At the r²SCAN level, CePa3O8 (R-3m) shows a total spin moment of 3.0 μB per formula unit. At the r²SCAN level, CrSBr (Pmmn) shows a net magnetic moment of 3.0 μB/formula unit. At the GGA-PBEsol level, Li7Mn4CoO12 (C2) (remark: not the ground state) shows a total magnetic moment of 13.73 μB per formula unit. At the r2SCAN+rVV10 level, FeRuSb6 (C2/m) shows a total magnetic moment of 0.00 μB per formula unit. According to r²SCAN, Nb5S2 (I4/mmm) has a total spin moment of 0.00 μB per formula unit. According to r2SCAN+rVV10, La3I (P-6m2) (remark: the magnetic order is undecided) has a net magnetic moment of 1.8 μB/formula unit. At the TM level, InSnCrF6 (P3) (remark: another spin order may be lower) shows a total spin moment of 3.00 μB/formula unit. According to vdW-DF-cx, MoFe5 (C2/m) (remark: another spin order may be lower) has a net moment per formula unit of 10.12 μB. At the r²SCAN level, SnF2 (P4/nmm) shows a total magnetization per formula unit of 0.00 Bohr magnetons. According to r²SCAN, Na2NbPdAs2 (Pccm) has a net moment of 0.00 μB/formula unit. According to r2SCAN+rVV10, CuP4S3Br (P-1) has a total magnetic moment of 0.00 μB per formula unit. At the r2SCAN+rVV10 level, r-BS (R-3m) shows a net moment of 0.00 μB/formula unit.